Calculated properties

formula; symmetry; theory; result
Ru3O8; Cmmm; LDA; "volume of the conventional unit cell 235.1 Å³; number of formula units Z 2"
lead hafnate; R-3c; r2SCAN+rVV10; "cell volume (hexagonal axes, Z = 6) 413.7 Å³; volume per atom 13.79 Å³"